DFT results

1. rhombohedral Fe$_{3}$SO$_{6}$ (space group R3, no. 146): PBEsol enthalpy of formation -1.0 eV per atom